{"formula": "La2RuCu", "sg": "Fm-3m, no. 225", "case": "recoil-free γ-ray resonance absorption by ruthenium-99", "xc": "r²SCAN", "Ru Mössbauer isomer shift with respect to ruthenium metal [mm/s]": 0.13, "signed quadrupole coupling constant (QCC) of Ru [mm/s]": 0.00}